Task: estimate the r2SCAN with spin–orbit coupling result for hole carriers in Ba3V2Se8 in R-3m (remark: The undoped crystal's own electrons and holes change the coefficient by 10 μV/K or more up to 10¹⁸ per cm³ at 900 K, and the second set's often at heavier doping and lower temperature too. Those values hang on the gap, and on giving electrons and holes the same relaxation time. r2SCAN usually makes a gap too narrow. HSE06 gives these bands a gap of 1.50 eV).
Answer: S at carrier concentration 1e+18 cm⁻³ and T = 300 K 486 uV/K, S at carrier concentration 1e+19 cm⁻³ and T = 300 K 288 uV/K, S at carrier concentration 1e+20 cm⁻³ and T = 300 K 99 uV/K and S at carrier concentration 1e+21 cm⁻³ and T = 300 K 54 uV/K

Q: What does r2SCAN give for LaRhSi2 in P2_1/m?
A: The average interband contribution to Im(ε) in the 800–2500 nm range is 27.

Q: What does r2SCAN+rVV10 give for BaSnBr6 in C2/m?
A: The mean atomic volume is 33 Å³/atom.

Q: What does vdW-DF2 give for the FrCuF3 (100) surface in I4/mcm (film thickness 9.9 Å)?
A: The surface energy is 0.3 J/m².

Q: What does r2SCAN+rVV10 give for ZrTe2(0001) on a FePt(101) substrate?
A: The work of separation W_sep is 1.07 J/m², the closest atomic contact across the interface is 2.62 Å and the CPD is 0.287 eV.

Task: estimate the r2SCAN+rVV10 result for KUSe4 in C2/m.
Answer: largest site-resolved magnetic moment 1.98 μB, spontaneous magnetization 0.00 T and lowest energy among non-FM spin configurations, referenced to FM -2 meV per magnetic atom

Q: What does r2SCAN+rVV10 give for KNiAs in C2/m?
A: The 400–700 nm absorption cross section per volume of a sphere in water in the small-particle limit is 24 μm²/μm³ and the 700–1350 nm absorption cross section per volume of a sphere in water in the small-particle limit is 6.2 μm²/μm³.

Task: estimate the PBEsol+U result for NbVO4 in I4_1md.
Answer: wavenumber of the highest-lying longitudinal polar phonon 749 cm⁻¹

Q: What does r2SCAN+rVV10 give for BaYS2F in P4/mmm?
A: The average net Bader charge per Ba atom is 1.55 e, the average net Bader charge per Y atom is 2.14 e, the average net Bader charge per S atom is -1.42 e and the average net Bader charge per F atom is -0.84 e.

Q: What does r2SCAN give for Sc2Rh5SiB2 in P4/mbm?
A: The resistivity at 300 K with current parallel to a is 160 μΩ-cm and the ρ (I ∥ c) at 300 K is 10 μΩ-cm.

Q: What does PBEsol give for BeGePAs in I2_12_12_1?
A: The shear sound speed (polycrystalline) is 3.733 km s⁻¹ and the elastic-constant Debye temperature T_D is 465.5 K.

Q: What does r2SCAN+U give for SrLaMn2O6 in I-42m?
A: The spontaneous magnetization is 0.71 T and the P(E_F) is 100 %.

Task: estimate the r2SCAN+rVV10 with HSE06 band edges result for a bilayer with SnS on top of PdS2 (remark: this method failed a lab check: barrier for holes).
Answer: valence-band offset (PdS2 minus SnS) -0.990 eV

Task: estimate the r2SCAN shifted to the HSE06 gap result for SrMg2O3 in Immm.
Answer: refractive index along the a axis at 589 nm 1.81, refractive index n along [010] at λ = 589 nm 1.76 and refractive index along the c axis at 589 nm 1.80

Q: What does r2SCAN+U give for KNiO2 in C2/c?
A: The largest site-resolved magnetic moment is 0.81 μB, the spontaneous magnetization is 0.00 T and the lowest energy among non-FM spin configurations, referenced to FM is -1 meV per magnetic atom.

Task: estimate the r2SCAN result for Y2HfZrAs4 in P2/m.
Answer: ε″ (interband, 3 eV) 10 and ε″ (interband, 5 eV) 12

Q: What does Tersoff (force field) give for SiGe in P-6m2 (under biaxial strain of +1% in the (0001) plane, other dimensions fixed)?
A: The energy relative to the unstrained structure is 2.838 meV/atom and the average in-plane normal stress (+ tensile, − compressive) is 2.091 GPa.

Q: What does r2SCAN give for BaNd2CoS5 in I4/mcm (at 300 K)?
A: The phononic part of the thermal conductivity for heat flow along the crystallographic a axis is 1.5 W m⁻¹ K⁻¹, the lattice thermal conductivity along the b axis is 1.5 W m⁻¹ K⁻¹ and the phonon thermal conductivity parallel to c is 1.6 W m⁻¹ K⁻¹.

Task: estimate the HSE06 result for Th3ZrNi4Sn4 in P-43m.
Answer: calculated minimum vertical gap between the valence and conduction bands 0.37 eV and calculated band gap with SOC 0.00 eV

Task: estimate the r2SCAN result for RhNbO4 in Cmmm.
Answer: real part of the relative permittivity at 633 nm 10 and absorptive part ε_2 of the complex permittivity for 633 nm light 2.8

Task: estimate the r2SCAN result for RbKTl2Cu4Te4 in C2/m.
Answer: orientationally averaged effective hole mass (harmonic average) 0.356 mₑ, G_Hill 18.73 GPa, E_Hill 47.67 GPa, Poisson's ratio (Hill) 0.273 and speed of sound (longitudinal, polycrystalline) 3.103 km s⁻¹

Q: What does HSE06 give for the Cu2B2SeS3 (20-1) surface in C2 (outermost layer Cu, subsurface S, from the bulk band edges)?
A: The VBM depth below vacuum is 5.3 eV.

Task: estimate the r2SCAN result for CaPd3P in P4/nmm.
Answer: average net Bader charge per Ca atom 1.46 e, average net Bader charge per Pd atom -0.37 e and average net Bader charge per P atom -0.33 e

Q: What does r2SCAN give for the Tm2Mo3Si4 (001) surface in P2_1/c (outermost layer Mo, subsurface Tm and, on the other side, outermost layer Tm, subsurface 2 Si)?
A: The averaged surface energy E_surf is 2.30 J/m² and the average tensile surface stress (τ_11 + τ_22)/2 is 2.2 N/m.